We ran PBE+U on LiMg6MnO8 in P4/mmm and found that its magnetic moment per formula unit is 4.0 μB.
We ran HSE06 hybrid DFT on HfFe5S6 in P-31m (remark: not the ground state) and found that its magnetic moment per formula unit is 6.0 μB.
When Nb3Cr2In4 in P6_3/mcm is calculated with DFT (PBE), the magnetic moment per formula unit is 0.00 μB.
We ran DFT (PBEsol) on CaHgPb in P6_3/mmc and found that its magnetic moment per formula unit is 0.00 μB.
We ran r2SCAN meta-GGA on Ba3Al2Ge4 in P31m and found that its magnetic moment per formula unit is 0.00 μB.
When VWS3Se in P3m1 is calculated with r2SCAN+rVV10 (remark: another spin order may be lower), the magnetic moment per formula unit is 0.96 μB.
We ran r2SCAN meta-GGA on CsTi2As2O in Pmmn (remark: the magnetic order is undecided) and found that its magnetic moment per formula unit is 1.00 μB.
When RbSbSe2 in P2_1/c is calculated with r2SCAN+rVV10, the magnetic moment per formula unit is 0.00 μB.
When Sc2CuBe in Fm-3m is calculated with r2SCAN meta-GGA, the magnetic moment per formula unit is 0.00 μB.
When Ag3Sn5Bi2 in P-3m1 is calculated with r2SCAN+rVV10, the magnetic moment per formula unit is 0.00 μB.
We ran r2SCAN+rVV10 on YAsO3 in P2_1/c and found that its magnetic moment per formula unit is 0.00 μB.
We ran HSE06 hybrid DFT on B20 manganese monosilicide and found that its magnetic moment per formula unit is 2.56 μB.
We ran r2SCAN+rVV10 on FeHfI6 in P-31c (remark: the magnetic order is undecided) and found that its magnetic moment per formula unit is 0.00 μB.
We ran r2SCAN meta-GGA on Be2BP2 in P2/m and found that its magnetic moment per formula unit is 0.00 μB.
We ran r2SCAN0 on europium diselenide in I4/mcm (remark: in its own antiferromagnetic order) and found that its magnetic moment per formula unit is 0.00 μB.
We ran r2SCAN meta-GGA on Cu3Mo2O9 in Pnma and found that its magnetic moment per formula unit is 0.00 μB.